iron aluminum germanide (Fe₄AlGe₃) (No. 229) was studied in PBEsol, where its longitudinal acoustic velocity (polycrystalline average) equals 6.306 km s⁻¹, its polycrystalline transverse sound velocity equals 3.371 km s⁻¹ and its Debye temperature derived from elastic moduli equals 498.1 K. In on Hf's site next to interstitial H in monoclinic HfO2 (P21/c) was studied in PBE0, where its E(+/0) - E_VBM equals 0.76 eV and its E(0/2−) - E_VBM equals 4.74 eV. Electrons in BaBiO2(NO3) (Cm) was studied in r2SCAN with spin–orbit coupling, where its S at carrier concentration 1e+18 cm⁻³ and T = 300 K equals -658 μV/K, its S at carrier concentration 1e+19 cm⁻³ and T = 300 K equals -460 μV/K, its S at carrier concentration 1e+20 cm⁻³ and T = 300 K equals -265 μV/K and its S at carrier concentration 1e+21 cm⁻³ and T = 300 K equals -91 μV/K. Within PBEsol, MgPd5Al2 (I4/mmm) is found to have an elastic stiffness constant C33 of 188.0 GPa, an elastic stiffness constant C44 of 86.01 GPa, a Poisson's ratio (Hill) of 0.330, a longitudinal acoustic velocity (polycrystalline average) of 5.164 km s⁻¹, a polycrystalline transverse sound velocity of 2.601 km s⁻¹ and a Debye temperature derived from elastic moduli of 356.1 K. SrAu2Si2 (I4/mmm) was studied in r2SCAN, where its phonon cutoff frequency equals 387 cm⁻¹, its average phonon frequency equals 153 cm⁻¹, its Θ_D from the first moment of the phonon DOS equals 293 K, its widest phononic band gap equals 93 cm⁻¹, its zero-point vibrational energy equals 28.4 meV per atom and its constant-volume specific heat capacity at 298 K equals 0.218 kJ/(kg K). the V-Rh-Pd compound VRhPd₂ (No. 59) was studied in r2SCAN with spin–orbit coupling, where its m_L(V) with spins along the c direction equals -0.001 μB and its V orbital moment for magnetization along the a axis equals -0.006 μB. Sr4LaTi5O15 (C2/m) was studied in r2SCAN+U (remark: metallic, and in good metals electrons carry most of the heat), where its bulk-to-shear modulus ratio equals 1.66, its P-wave velocity V_P equals 8.00 km s⁻¹, its sound velocity v_T (shear mode) equals 4.62 km s⁻¹, its average sound velocity equals 5.13 km s⁻¹, its Debye temperature equals 667 K and its minimum lattice thermal conductivity equals 1.8 W/m-K. Within r2SCAN, V3W6Mo2 (C2/m) is found to have a K_0 of 279 GPa. Within r2SCAN, Si₂C (No. 138) (temperature: 300) is found to have a lattice contribution to the thermal conductivity at 300 K, maximized over direction (Boltzmann equation, r2SCAN functional) of 180.58 W/m-K, a Tr(κ_L)/3 of the isotopically pure material at 300 K (BTE, r2SCAN functional) of 176.19 W/m-K, a 4ph scattering rate Γ_4ph normalised by the total rate for heat-carrying modes at 300 K (BTE with r2SCAN force constants) of 2.5 %, a phonon MFP at 50% of cumulative κ_L at 300 K from the Boltzmann transport equation with r2SCAN of 758.3 nm, a r2SCAN-BTE κ_l ∥ a at 300 K of 180.58 W/m-K and a κ_lat,b (300 K, BTE, r2SCAN) of 180.58 W/m-K. FeAuF6 (R-3) (+0.8% biaxial strain in the (10-10) plane) was studied in r2SCAN+rVV10, where its mean atomic volume equals 13 Å3/atom. Within r2SCAN with spin–orbit coupling, free carriers (electrons) in TeS (No. 1) (remark: The undoped crystal's own electrons and holes change the coefficient by 10 μV/K or more up to 10¹⁸ per cm³ at 900 K, and the second set's often at heavier doping and lower temperature too. Those values hang on the gap, and on giving electrons and holes the same relaxation time. r2SCAN usually makes a gap too narrow. HSE06 gives these bands a gap of 1.33 eV) is found to have a maximum power factor divided by relaxation time at 300 K of 5.3 ×10¹⁰ W/(m K² s), a maximum power factor divided by relaxation time at 600 K of 20 ×10¹⁰ W/(m K² s) and a maximum power factor divided by relaxation time at 900 K of 38 ×10¹⁰ W/(m K² s). Be vacancy in Be2TeSe (I-42d) was studied in r2SCAN with HSE06 band edges (remark: further charges may be stable), where its emission linewidth at 300 K for electron capture by the -1 charge state equals 0.28 eV. InGaAlAs3 (Cc) was studied in PBE0, where its computed E_g equals 2.0 eV. Within r2SCAN, the Ba-Ni-In compound Ba₂Ni₂In₃ (No. 12) is found to have an ε_1 at 633 nm of -0.19 and an absorptive part ε_2 of the complex permittivity for 633 nm light of 17. Y_Ce in CeSiO₄ (No. 141) (at the chemical potential limit most favorable to the defect) was studied in r2SCAN with HSE06 band edges (remark: further charges may be stable), where its E_f(q = +1, E_F = E_VBM) equals 1.95 eV, its E_f(q = 0, E_F = E_VBM) equals 1.79 eV and its E_f(q = -1, E_F = E_VBM) equals 2.29 eV. palladium platinum gallium antimonide (Pd₂Pt₇GaSb₂) (No. 65) was studied in r2SCAN, where its ρλ along the worst axis equals 24.1 ×10⁻¹⁶ Ω m².